Calculated properties

Compound & Space group & Theory & Result \\
\hline
KCu4P3 & R-3m & HSE12s & conventional cell volume (hexagonal axes) 425.7 Å³; number of formula units Z 3; volume per atom 17.74 Å³ \\
YCuRh$_{2}$C & P4/mmm & PET-OMat-S (machine-learned potential) & conventional cell volume 72.01 Å³; number of formula units Z 1 \\
MoV$_{2}$ & I4$_{1}$/amd & HISS & unit cell volume 165.1 Å³; number of formula units Z 4; volume per atom 13.75 Å³ \\
Y5S6 & C2/m & r2SCAN & unit cell volume 502.9 Å³; number of atoms in the cell 22 \\